First-principles data

Crystal  Space group  Method  Result
PdLaF$_{6}$  Fm$\bar{3}$m, cubic  r2SCAN  number of 2p electrons per fluorine atom in filled states 5.5; centre of gravity of the occupied F 2p states with respect to the top of the valence band -4.00 eV
MgGa5  P-62m  r2SCAN  number of 4s electrons per gallium atom in filled states 1.3; occupied Ga 4s band center relative to the Fermi level -5.32 eV; number of 4p electrons per gallium atom in filled states 2.0; occupied Ga 4p band center relative to the Fermi level -4.20 eV
LiNbO3-type FeScO3  R3c  r²SCAN+U  number of 3d electrons per iron atom in filled states 5.7; centre of gravity of the occupied Fe 3d states with respect to the top of the valence band -5.28 eV; number of 3d electrons per scandium atom in filled states 1.2; centre of gravity of the occupied Sc 3d states with respect to the top of the valence band -2.79 eV; number of 2p electrons per oxygen atom in filled states 5.1; centre of gravity of the occupied O 2p states with respect to the top of the valence band -2.26 eV
PdCa$_{2}$SrO$_{5}$  Immm, orthorhombic  r2SCAN  number of 4d electrons per palladium atom in filled states 7.8; centre of gravity of the occupied Pd 4d states with respect to the top of the valence band -4.08 eV; number of 2p electrons per oxygen atom in filled states 5.2; centre of gravity of the occupied O 2p states with respect to the top of the valence band -2.27 eV
Np$_{2}$SrK$_{3}$O$_{9}$  P3m1, trigonal  r²SCAN+U  number of 2p electrons per oxygen atom in filled states 4.7; centre of gravity of the occupied O 2p states with respect to the top of the valence band -1.80 eV
AlAuZr  P$\bar{6}$2m, hexagonal  r2SCAN  number of 4d electrons per zirconium atom in filled states 3.0; occupied Zr 4d band center relative to the Fermi level -2.56 eV; number of 5d electrons per gold atom in filled states 9.4; occupied Au 5d band center relative to the Fermi level -6.16 eV; number of 3p electrons per aluminum atom in filled states 2.6; occupied Al 3p band center relative to the Fermi level -3.65 eV
Ba$_{2}$As$_{2}$Se$_{5}$  P2$_{1}$, monoclinic  r²SCAN+rVV10  number of 5p electrons per barium atom in filled states 6.0; centre of gravity of the occupied Ba 5p states with respect to the top of the valence band -12.54 eV; number of 4s electrons per arsenic atom in filled states 1.8; centre of gravity of the occupied As 4s states with respect to the top of the valence band -10.61 eV; number of 4p electrons per arsenic atom in filled states 2.9; number of 4p electrons per selenium atom in filled states 4.8
PdPt8B5  C2/m  r2SCAN  number of 4d electrons per palladium atom in filled states 9.3; occupied Pd 4d band center relative to the Fermi level -2.50 eV; number of 5d electrons per platinum atom in filled states 8.8; occupied Pt 5d band center relative to the Fermi level -3.99 eV; number of 2p electrons per boron atom in filled states 2.5; occupied B 2p band center relative to the Fermi level -5.27 eV